r²SCAN shifted to the HSE06 gap run on SrBa₂Ge₁₂O₂₇ (space group C2, no. 5) finished: direct absorption onset at α = 1 μm⁻¹ = 5.40 eV, computed E_onset − Eg = 0.20 eV, direct absorption onset at α = 10 μm⁻¹ = 6.23 eV, direct absorption coefficient at 589 nm = 0.00 per μm, limiting efficiency of a 0.5-micrometre-thick solar cell based on the direct absorption spectrum = 0.0 %
r²SCAN shifted to the HSE06 gap run on NaMg2V3O10 (space group P-1) finished: direct absorption onset at α = 1 μm⁻¹ = 4.53 eV, computed E_onset − Eg = 0.09 eV, direct absorption onset at α = 10 μm⁻¹ = 4.84 eV, direct absorption coefficient at 589 nm = 0.00 per μm, limiting efficiency of a 0.5-micrometre-thick solar cell based on the direct absorption spectrum = 0.0 %